First-principles data

tetragonal Al2ZnMo (I4/mmm) by r²SCAN => total magnetic moment 0.00 μB/formula unit
tetragonal Li4SiBr8 (P-42m) by r²SCAN => magnetic moment per formula unit 0.00 μB
rhombohedral IrLa2Sr (R-3m) by r²SCAN => total spin moment 0.19 μB per formula unit
orthorhombic CdCa3O4 (Pmmn) by r²SCAN+rVV10 => total magnetic moment per formula unit 0.00 μB
tetragonal MgLaSi (I4/mmm) by r²SCAN+rVV10 => total spin moment 0.00 μB/formula unit
cubic TcW3 (Pm-3n) by r²SCAN => magnetic moment 0.00 μB per formula unit
monoclinic Zr8GeSi7 (Pm) by PBEsol => total magnetic moment 0.00 μB/formula unit
orthorhombic MoTiKCsN4 (Pca2_1) by r²SCAN => net magnetic moment 0.00 μB/formula unit
Hf2WC3 (C2/m) by r²SCAN => net magnetic moment per f.u. 0.00 μ_B
trigonal MnTiTe4 (P-3m1) by r²SCAN+rVV10 => magnetic moment 3.12 μB/formula unit
orthorhombic Cd2BaP2 (Pnnm) by PBE => total magnetic moment 0.00 μB per formula unit
rhombohedral Co3Ru (R-3m) by PBEsol (remark: another spin order may be lower) => net moment 4.13 μB/formula unit
cubic chromium mononitride by PBE (remark: not the ground state) => magnetic moment 2.46 μB per formula unit
triclinic Zr7N8 (P-1) by PBEsol => total spin moment 0.00 μB per formula unit
rhombohedral FeRbF6 (R-3) by MS1 (remark: other calculations of this phase find no net moment) => net magnetic moment 3.00 μB per formula unit
tetragonal InSm2Ge2 (P4/mbm) by r²SCAN+rVV10 (remark: 4f moments left out) => magnetic moment per formula unit 0.00 μB
tetragonal GaMn2AgTe4 (I-42m) by r²SCAN (remark: not the ground state) => total magnetic moment 9.99 μB per formula unit
monoclinic V3ZrO9 (Cc) by r²SCAN+U (remark: the magnetic order is undecided) => magnetic moment per formula unit 1.00 μB
monoclinic V6S5Cl2 (Cm) by r²SCAN => total spin moment per formula unit 0.00 μB
tetragonal Sn5AgCo4 (P4/mmm) by LDA (remark: another spin order may be lower) => magnetic moment 1.72 μB/formula unit
monoclinic Pd2Rb5Cl9 (C2/m) by r²SCAN+rVV10 => magnetic moment 0.00 μB/formula unit
hexagonal ScRbS2 (P6_3/mmc) by r²SCAN => total spin moment per formula unit 0.00 μB
cubic RuBa2H6 (Fm-3m) by r²SCAN+rVV10 => net magnetic moment 0.00 μB/formula unit
monoclinic AgPbSe2O6 (C2/c) by r²SCAN => net moment 0.00 μB/formula unit
tetragonal V4AlMg2LiO8 (I4/mmm) by r²SCAN+U => total magnetic moment per formula unit 0.00 μB
monoclinic PbSi2O6 (C2/c) by r²SCAN+rVV10 => net magnetic moment per f.u. 0.00 μ_B
monoclinic PuKO4 (C2/c) by r²SCAN+U => net magnetic moment 0.00 μB per formula unit
monoclinic YBS3 (P2_1) by r²SCANh => magnetic moment per formula unit 0.00 μB
monoclinic Zn2Ge2As3P (C2) by r²SCAN => net moment per formula unit 0.00 μB
trigonal Ni31Si12 (P321) by PBE => net magnetic moment 0.00 μB/formula unit
tetragonal Au2MgS2 (I4_1/a) by r²SCAN+rVV10 => total magnetic moment per formula unit 0.00 μB
Cu2Nb2Se3S (P21/c) by r²SCAN+rVV10 => net moment per formula unit 0.00 μB